- KIBrF (R3m): r2SCAN+rVV10 electric field gradient V_zz at F 11.9 ×10²¹ V/m², EFG asymmetry (F) 0.00
- RhPtZnGa (Pmmm): r2SCAN electric field gradient V_zz at Rh -4.22 ×10²¹ V/m², EFG asymmetry (Rh) 0.56, electric field gradient V_zz at Zn -2.49 ×10²¹ V/m², EFG asymmetry (Zn) 0.12, magnitude of C_Q(Zn) 7.35 MHz, highest ν_NQR(Zn) 2.20 MHz